Calculated properties

Compound & Symmetry & Theory & Remark & Magnetic moment per formula unit [μB] \\
\hline
Hg3Y2Na2 & P4mm & r2SCAN+rVV10 & - & 0.00 \\
LiNaS & P-43m & r2SCAN+rVV10 & - & 0.00 \\
VTiKO5 & Pmn2_1 & r2SCAN+rVV10 & - & 0.00 \\
CuInSiTe4 & I-4 & r2SCAN+rVV10 & - & 0.00 \\
NaTaNb12O33 & Amm2 & r²SCAN & - & 0.00 \\
BeRh3Pa & Pm-3m & r²SCAN & - & 0.00 \\
full-Heusler FeCo2Ge & - & DFT-LDA & - & 5.04 \\
Lu2MnS4 & Fd-3m & r²SCAN & - & 0.00 \\
RuCa3LiO6 & R-3c & r²SCAN & - & 0.00 \\
CoPtAl2 & P21 & TM & another spin order may be lower & 1.02 \\
Al2Mg25O28 & C2/m & r²SCAN & - & 0.00 \\
NiAl3V4O16 & P-1 & r2SCAN+U & the magnetic order is undecided & 1.00 \\